1. rhombohedral I2 O1 Th1 (R3m, No. 160): revM11 computed bandgap energy 7.45 eV
2. monoclinic GaTe, Ni_Ga (site 1 of 3), 1 in 18: HSE06+D3(BJ) (remark: doubtful) net spin magnetization integrated over the cell 1 Bohr magnetons